DFT results

crystal; symmetry; functional; result
VPd2; Immm; r²SCAN; unit-cell volume (Z = 2) 86.76 Å³
BaSrO2; P-3m1; MACE-MPA-0 (machine-learned potential); unit-cell volume (8 atoms) 156.5 Å³
Ca3ScO3N; P4/mmm; r²SCAN; unit-cell volume (8 atoms) 104.9 Å³
RhPtGe; F-43m; PET-OMat-S (machine-learned potential); "unit-cell volume 195.6 Å³; number of formula units Z 4"
TlNiF6; R-3; r²SCAN; unit-cell volume (hexagonal axes, Z = 3) 310.0 Å³
Pr2ZnO4; C2/m; r²SCAN; "unit-cell volume (28 atoms) 436.0 Å³; volume per atom 15.57 Å³"
Pd3Ge2; P-3m1; GGA-PBEsol; unit-cell volume (Z = 1) 80.09 Å³
K2W4O13; Fmm2; r2SCAN+U; "unit-cell volume (76 atoms) 987.2 Å³; volume per atom 12.99 Å³"
Ba2NbSnO6; Pmm2; GGA-PBE; "unit-cell volume 149.9 Å³; number of atoms in the cell 10"
ZrTa2C; Cmmm; GGA-PBEsol; "unit-cell volume 127.3 Å³; number of formula units Z 2; volume per atom 15.91 Å³"
Na2W2O7; Cmce; HSEsol; "unit-cell volume 1250 Å³; number of formula units Z 8"
Sn3MoS8; P-6m2; r2SCAN+D3(BJ); "unit-cell volume (Z = 1) 256.3 Å³; volume per atom 21.36 Å³"
PdSnSe; P2_13; r2SCAN+rVV10; "unit-cell volume (12 atoms) 250.2 Å³; volume per atom 20.85 Å³"
KSnP; P-3m1; r2SCAN+rVV10; unit-cell volume (6 atoms) 174.8 Å³
CsCd4P2As; P4/mmm; HSE; unit-cell volume (Z = 1) 218.4 Å³
Ge2Si; I-4m2; GGA-PBEsol; "unit-cell volume 261.1 Å³; number of atoms in the cell 12"